At the r²SCAN with HSE06 band edges level, N on the O site in AlO6Y3 (space group Cmc21, #36) (Wyckoff site 4a, (x, y, z) = (0, 0.45, 0.71), atomic chemical potentials minimizing the defect formation energy) shows an energy of defect formation with the Fermi level at the gap centre of 1.28 eV.